DFT results

tetragonal V-Mo-Ir compound VMoIr₂ (P4/mmm)
functional: r2SCAN
energy above the convex hull: 53 meV per atom
cohesive energy Ec: 6.56 eV per atom
DOS at the Fermi level: 0.82 per eV per atom
Sommerfeld constant without mass enhancement: 7.72 mJ/(mol K²)
calculated density: 15.52 g/cm3
ΔEf with SOC: -0.421 eV per atom

Th3Ge2 (P4/mbm)
functional: r2SCAN
energy above the convex hull: 0.0 meV per atom
cohesive energy Ec: 5.87 eV per atom
DOS at the Fermi level: 0.82 per eV per atom
Sommerfeld constant without mass enhancement: 9.70 mJ/(mol K²)
calculated density: 10.5 g/cm3
ΔEf with SOC: -0.758 eV per atom
experiment: density = 10.48 g/cm³ (tetragonal)